Simulation summary

| formula | symmetry | method | result |
|---|---|---|---|
| C10H9ClN4S | P-1 | r2SCAN+rVV10 | hole mass (at 21° from a) 2.5 m_e; hole mass (at 29° from the normal to the ac plane) 4.5 m_e; hole mass (at 2° from [11−1]) 10 m_e |
| VSb3(PO4)4 | Pm | r2SCAN+U | hole mass (along b) 0.61 m_e; hole mass (at 3° from the normal to the bc plane) 4.4 m_e; hole mass (at 3° from c) 16 m_e |
| C12H8Br2O | Ccc2 | r2SCAN+rVV10 | hole mass (along b) 1.2 m_e; hole mass (along c) 11 m_e; hole mass (along a) 13 m_e |
| yttrium scandium selenide YScSe3 | C2 | r2SCAN+rVV10 | hole mass (at 4° from the normal to the ab plane) 0.25 m_e; hole mass (along b) 0.78 m_e; hole mass (at 4° from a) 0.81 m_e |